First-principles data

Crystal	Symmetry	System	Theory	Remark	Result
Co2Cr3SiN	Fd-3m, No. 227	-	PBEsol	-	E_f -0.48 eV atom⁻¹
BaGeTeO6	P312	Te vacancy, in the growth that favours it most	r²SCAN with HSE06 band edges	further charges may be stable	formation energy (EF = Eg/2) 8.91 eV
Al3MgLa12	P4/mmm, No. 123	-	r2SCAN	-	EFG Vzz (Mg) 0.08 ×10²¹ V/m²; EFG asymmetry parameter η at the Mg site 0.00; Mg quadrupolar coupling constant CQ (absolute value) 0.372 MHz; frequency of the uppermost Mg NQR line 0.112 MHz
L10 PdZn	P4/mmm	-	r2SCAN	-	resistivity temperature coefficient α at room temperature 0.35 % per K; resistivity ρ at T = 77 K 0.71 μΩ cm; 8 nm wire resistivity at room temperature along the best of three axes 12 μΩ cm; current-weighted carrier mean free path ℓ (300 K) 31 nm; transport relaxation time τtr (Drude model, 300 K) 23 fs; electron thermal conductivity ke at room temperature (WF law) 190 W m-1 K-1
C14H18HgI2N2	P-1, No. 2	-	r²SCAN+rVV10	-	volume per atom 11.7 Å3/atom
Heusler SnHfRu2	-	-	r2SCAN	-	⟨ωph⟩ 168 cm-1; equivalent Debye temperature for the first phonon frequency moment 322 K; width of the widest forbidden frequency range between phonon bands 0 cm-1; zero-point energy (ZPE) 31.2 meV/atom; cV(298 K) 0.189 J/g·K
RaCuFeCmO5	P4mm	-	r²SCAN+U	-	absolute value of the spin moment μS at the Cu site (SOC included) 0.58 Bohr magnetons; absolute value of the spin moment μS at the Fe site (SOC included) 3.69 Bohr magnetons; absolute local spin moment on curium including SOC 6.30 Bohr magnetons
C16H11FeNO5S2	P-1	-	r²SCAN+rVV10	-	Bader partial charge averaged over N sites -1.30 e; Bader partial charge averaged over H sites 0.08 e; Bader partial charge averaged over Fe sites 0.85 e; Bader partial charge averaged over C sites 0.32 e; Bader partial charge averaged over O sites -1.19 e; Bader partial charge averaged over S sites 0.18 e
PdRu3Sc4	P4/mmm, No. 123	neutral missing Ru atom (VRu) (site 2 of 3), vs. pure elements, 32 atoms/cell	r²SCAN+rVV10	-	defect formation enthalpy ΔHf 1.15 eV
Sc2Cu4Al3Ga3	P6/mmm	1 + 1 superlattice	PET-OMAD-S (machine-learned potential)	-	K0 100 GPa
Au5Mg3	Cmmm, No. 65	-	r2SCAN	-	density of states at the Fermi level 0.25 per eV per atom
Mg7Ag	Fm-3m	-	r2SCAN	-	modulus of elasticity in shear 9.8 GPa; Young's modulus 27.3 GPa; transverse contraction ratio 0.40; crystal density 2.71 g/cm^3; bulk modulus (K) 43.6 GPa; universal anisotropy index A^U 48
C3H3LiMnO6	P213, No. 198	-	r²SCAN+U+rVV10	-	m*_DOS (electrons) 20 m0; electron effective density of states (Nc) at room temperature 2.2e+21 per cm³; energy separation to the next conduction band of the same spin 0.00 eV; hole effective mass 32 m0; effective hole mass for density of states calculations 17 m0; effective density of states at the valence band edge at room temperature 1.7e+21 per cm³
Sr2PH	P21/c, No. 14	-	r2SCAN	-	hole eff. mass (14° from [10−1]) 0.51 m0; mh* along b 0.84 m0; hole eff. mass (15° from [101]) 4.3 m0
ordered Sn0.4Ge0.6Se0.4Te0.2S0.4	Cm, No. 8	-	PBEsol	-	crystal density 5.607 g/cm^3; mean NN distance 2.622 Å; a 12.73 Å; b lattice parameter 5.742 Å; c 8.936 Å; β angle of the conventional unit cell 133.1 deg
V(C4O4)F·2H2O	P21/c, No. 14	-	r²SCAN+U+rVV10	-	effective hole mass for density of states calculations 7.1 m0; effective density of states at the valence band edge at room temperature 4.7e+20 per cm³; VB1–VB2 splitting in the spin channel of the VBM 0.00 eV
Ga4Zn3La	P4/mmm, No. 123	-	r2SCAN	-	volume-specific absorption cross-section σ_abs/V of a small sphere in H₂O (400–700 nm) 10 μm²/μm³; volume-specific absorption cross-section σ_abs/V of a small sphere in H₂O (700–1350 nm) 4.0 μm²/μm³
Sc4TeS2	Cmcm	(023) surface	r²SCAN+rVV10	-	surface energy σ 1.05 J/m^2
InAg3GeO5	P-1, No. 2	-	r²SCAN+rVV10	-	volume per atom 13.9 Å3/atom
InScSe2	R3m, No. 160	Se antisite on the In site (SeIn), in the growth regime where the defect forms most readily	r²SCAN+rVV10 with HSE06 band edges	-	formation energy (EF = Eg/2) 1.45 eV
Ga2O3 on top of InAlAs2	-	-	r²SCAN with hybrid band edges	a learned potential made the glass; this method failed its lab check	conduction band offset (insulator minus the semiconductor) -0.553 eV; valence band offset (barrier for holes from the semiconductor into the insulator) 3.878 eV
IrAsS	Pca21, No. 29	evaluated at temperature T = 300 K	r2SCAN	-	a-axis phonon thermal conductivity κph 35 W m-1 K-1; lattice thermal conductivity along the b axis 33 W m-1 K-1; κph ∥ c 36 W m-1 K-1
PaCaCs2Se4	P2/m, No. 10	-	r²SCAN+rVV10	-	energy above the convex hull 0.0 meV/atom; energy of cohesion 4.50 eV atom⁻¹; crystal density 5.30 g/cm^3; DFT+SOC formation energy -1.817 eV atom⁻¹
SrPtTeO6	P312	-1.5% biaxial strain in the (0001) plane	r2SCAN	-	frequency of the lowest Γ-point optical mode (negative values denote imaginary frequencies) 125.7 cm-1; average high-frequency dielectric constant 3.986; mean long-wavelength refractive index 1.996; optical birefringence (extraordinary minus ordinary) -0.360
Ta6Ba7O21	R-3m, No. 166	-	r2SCAN	-	K0 142 GPa
PbAc2At2	R-3m, No. 166	-	r²SCAN+rVV10	-	average volume of actinium atoms by Bader partitioning 29.8 Å3; average volume of lead atoms by Bader partitioning 51.3 Å3; average volume of astatine atoms by Bader partitioning 58.7 Å3
Pt3Ni	Cmmm, No. 65	-	r2SCAN	-	imaginary part of the dielectric constant due to interband transitions at 3 eV 10; imaginary part of the dielectric constant due to interband transitions at 5 eV 4.9
IrMnSrO6	P312, No. 149	-	r²SCAN+U	-	energy above the convex hull 0.0 meV/atom; crystal density 5.96 g/cm^3; DFT+SOC formation energy -1.817 eV atom⁻¹
RuH (ruthenium monohydride)	Fm-3m, No. 225	-	HSE06+D3	-	volume per atom 7.4 Å3/atom
ZnYGeN3	Cc, No. 9	neutral missing Zn atom (VZn), simulation box of 36 atoms	r²SCAN+rVV10	-	total spin magnetic moment of the cell 2 Bohr magnetons; highest spin magnetic moment among all atomic sites 0.588 Bohr magnetons
AlGaMnTe3Se	P1, No. 1	-	HSE06	-	theoretical minimum vertical gap between the valence and conduction bands 2.38 eV
NiCuSrF6	C2, No. 5	-	HSE06	-	size of the largest magnetic moment inside any nickel atomic sphere 1.75 Bohr magnetons; size of the largest magnetic moment inside any copper atomic sphere 0.83 Bohr magnetons